formula, symmetry, functional, remark, result
CuIr2Zr2Hf, C2/m, PBEsol, doubtful: it relaxed to a cell whose proportions differ from the given one's by over 8%, volume of the unit cell 410.0 Å³; number of atoms in the cell 24
V6SnPb, Pm-3, HISS, -, conventional cell volume 118.8 Å³; number of atoms in the cell 8
Hf3C, Immm, MS1, -, unit cell volume 143.6 Å³; number of formula units Z 2; volume per atom 17.95 Å³
TaAlBa2O6, P4/mmm, SevenNet-l3i5 (machine-learned potential), -, conventional cell volume 133.0 Å³; number of formula units Z 1; volume per atom 13.30 Å³
Au2PtSc8, C2/m, r²SCAN, -, cell volume V 471.0 Å³; number of atoms in the cell 22
CaAu2Ge2, P4/nmm, r²SCAN, -, volume of the conventional unit cell 206.0 Å³; number of atoms in the cell 10
AuGeP2, I-42d, r²SCAN+SOC, -, unit cell volume (Z = 4) 329.9 Å³
Mg4Hg4TeSSe6, Cm, PBEsol, -, unit-cell volume 889.5 Å³; number of formula units Z 2; volume per atom 27.80 Å³